Simulation summary

## Pb0.756Sr0.244Se (Fm-3m), random substitutional alloy
r2SCAN+rVV10 results
enthalpy of mixing: 6.2 meV per atom
regular-solution coefficient of the mixing energy: 0.067 eV per shared site
mass density: 7.26 g/cc
excess volume relative to Vegard's law: 0.3 %

## Zn0.938Cu0.062O (P6_3mc), random substitutional alloy
HSE results
calculated E_gap: 2.39 eV